When the (1-11) surface plane of triclinic Al2Cs2O9P2 [P-1, no. 2] (outermost layer O, subsurface O and AlO, from the bulk band edges) is calculated with DFT-r2SCAN, the E_vac − E_VBM is 7.58 eV.
We ran DFT-r2SCAN on the (041) surface of TlCuHfSe3 [Cmcm] (ending in half a plane of HfSe2 over Se, from the bulk band edges) and found that its E_vac − E_VBM is 4.85 eV.
When the (10-10) surface of KAlTiO4 [P31c] is calculated with DFT-r2SCAN, the E_vac − E_VBM is 5.16 eV.
We ran r2SCAN+U on the (001) surface plane of triclinic Ag2Co3O14P4 [P-1, no. 2] (outermost layer O, subsurface Ag, from the bulk band edges) and found that its E_vac − E_VBM is 6.48 eV.
When the (010) surface plane of orthorhombic CuO3Y [Pnma, no. 62] (outermost layer a half layer of Cu, subsurface O, from the bulk band edges) is calculated with DFT-HSE06, the E_vac − E_VBM is 8.14 eV.
We ran DFT-PBEsol on the (010) surface plane of monoclinic AsCs2Tl [P21/m, no. 11] (5.0 Å thick) and found that its E_vac − E_VBM is 1.68 eV.
When a sheet of ordered SnS0.5Se0.5 (+1.5% in-plane biaxial strain) is calculated with DFT-PBEsol, the E_vac − E_VBM is 4.51 eV.
We ran DFT-r2SCAN on the (100) surface plane of monoclinic La2N3O3WY [P21, no. 4] and found that its E_vac − E_VBM is 4.60 eV.
We ran DFT-r2SCAN on the (0001) surface plane of trigonal calcium magnesium nitride (CaMg2N2) [P-3m1, no. 164] and found that its E_vac − E_VBM is 3.23 eV.
We ran r2SCAN+rVV10 on the (10-4) surface plane of monoclinic Ba2GaLiS4 [P21/m, no. 11] (outermost layer a half layer of Ba2GaLiS4, subsurface Ba2GaLiS4, from the bulk band edges) and found that its E_vac − E_VBM is 4.60 eV.
We ran DFT-r2SCAN on the (100) surface of RuP3 [P-1] (ending in P over 2 P, from the bulk band edges) and found that its E_vac − E_VBM is 5.24 eV.
We ran DFT-r2SCAN on the (001) surface plane of monoclinic N2Se3Tb4 [C2/m, no. 12] (outermost layer a half layer of Se, subsurface Tb, from the bulk band edges) (remark: 4f levels left out) and found that its E_vac − E_VBM is 5.46 eV.
We ran SOGGA on the (11-20) surface plane of trigonal AtCoO6Pb [P312, no. 149] (7.8 Å thick) and found that its E_vac − E_VBM is 5.78 eV.
When the (10-10) surface plane of trigonal Ge3SeTe2 [P3m1, no. 156] (outermost layer a half layer of GeTe, subsurface GeTe, from the bulk band edges) is calculated with r2SCAN+rVV10, the E_vac − E_VBM is 4.75 eV.
When the (001) surface plane of orthorhombic strontium metavanadate (SrV2O6) [Pnma, no. 62] (outermost layer O, subsurface O and VO, from the bulk band edges) is calculated with DFT-r2SCAN, the E_vac − E_VBM is 7.53 eV.
We ran DFT-HSE06 on the (10-1) surface plane of β-B4Gd2O9 (outermost layer BO, subsurface O, from the bulk band edges) and found that its E_vac − E_VBM is 8.35 eV.
When the (20-1) surface plane of monoclinic CrFInO4 [C2/m, no. 12] (outermost layer O, subsurface F, from the bulk band edges) is calculated with DFT-r2SCAN, the E_vac − E_VBM is 8.44 eV.
When the (11-1) surface plane of beta-tantalum oxide nitride [P21/c, no. 14] is calculated with r2SCAN+rVV10, the E_vac − E_VBM is 6.58 eV.
When the (10-11) surface plane of huntite-type yttrium aluminium borate (outermost layer O, subsurface O and B, from the bulk band edges) is calculated with DFT-r2SCAN, the E_vac − E_VBM is 7.71 eV.
When the (110) surface plane of tetragonal AsBiGa2 [I-42d, no. 122] is calculated with r2SCAN+rVV10, the E_vac − E_VBM is 4.61 eV.
When the (0001) surface of Ba4Nb2O9 [P63/m] (ending in half a plane of Ba over 3 O, from the bulk band edges) is calculated with DFT-r2SCAN, the E_vac − E_VBM is 3.48 eV.
We ran DFT-HSE06 on the (210) surface plane of cubic O8Sr6Zr [Fm-3m, no. 225] (outermost layer ZrO2 (out of Sr2ZrO2), subsurface O, from the bulk band edges) and found that its E_vac − E_VBM is 5.70 eV.
When the (11-20) surface plane of rhombohedral MgO6Sc2Sn [R3, no. 146] (outermost layer O, subsurface 2 O, from the bulk band edges) is calculated with DFT-HSE06, the E_vac − E_VBM is 8.35 eV.
When the (110) surface plane of cubic antiperovskite Ca3OSi (outermost layer a half layer of Ca, subsurface CaSiO, from the bulk band edges) is calculated with DFT-r2SCAN (remark: The ionisation energy lies outside the usual range, so it may be wrong), the E_vac − E_VBM is 1.58 eV.
When the (100) surface plane of orthorhombic AgBaLaSTe2 [Cmcm, no. 63] (outermost layer AgBaLaSTe2, subsurface AgBaLaSTe2, from the bulk band edges) is calculated with DFT-HSE06, the E_vac − E_VBM is 4.82 eV.
When the (11-20) surface of NaAcPo2 [R-3m] (4.8 Å film) is calculated with DFT-PBEsol, the E_vac − E_VBM is 4.82 eV.
When the (100) surface plane of orthorhombic ordered InAs0.25P0.75 [Amm2, no. 38] (outermost layer In2AsP, subsurface In2P2, from the bulk band edges) is calculated with r2SCAN+rVV10, the E_vac − E_VBM is 5.28 eV.
We ran DFT-r2SCAN on the (01-11) surface of Mg3Nb6O11 [P-3m1] (ending in Mg over Nb, from the bulk band edges) and found that its E_vac − E_VBM is 2.39 eV.
When the (111) surface plane of cubic Ba2H6Mg [Fm-3m, no. 225] (4.6 Å thick) is calculated with DFT-r2SCAN, the E_vac − E_VBM is 4.12 eV.
When a sheet of dehydroxylated pyrophyllite (Al2O11Si4) [P-1, no. 2] (2-layer slab) is calculated with DFT (LDA), the E_vac − E_VBM is 7.20 eV.
We ran DFT-r2SCAN on the (001) surface plane of tetragonal Cu2MgS4Si [I-42m, no. 121] and found that its E_vac − E_VBM is 5.09 eV.
We ran HSEsol on a sheet of tetragonal BiI2O2Y [P4mm, no. 99] (2-layer slab) (remark: doubtful) and found that its E_vac − E_VBM is 6.81 eV.